With DFT-PBEsol, we obtain for Ti2CoPtSi2 (P21/m) a unit cell volume of 162.8 Å³ and a number of atoms in the cell of 12.
With SevenNet-0 (machine-learned potential), we obtain for palladium(IV) fluoride (I4_1md) a volume of the unit cell (Z = 4) of 265.7 Å³ and a volume per atom of 13.29 Å³.
Calculations on NaHClBr (Cm) with PET-OMAD-S (machine-learned potential) yield a cell volume V of 205.8 Å³ and a number of atoms in the cell of 8.
Calculations on Ca4Pd2PtAg (R-3m) with DFT-r2SCAN yield a volume of the conventional unit cell (hexagonal axes, 24 atoms) of 531.1 Å³ and a volume per atom of 22.13 Å³.
With PBEsol0+SOC, we obtain for Li4Zr2Se3S3 (Cm) a conventional cell volume (24 atoms) of 501.0 Å³.
With MACE-MPA-0 (machine-learned potential), we obtain for KInO2 (R3m) a volume of the conventional unit cell (hexagonal axes) of 182.8 Å³ and a number of atoms in the cell of 12.
With DFT-r2SCAN, we obtain for PdAuH (P4/mmm) a unit cell volume (Z = 1) of 35.04 Å³.
With DFT-PBE, we obtain for Lu2InGaO6 (P-6m2) a cell volume (10 atoms) of 130.9 Å³.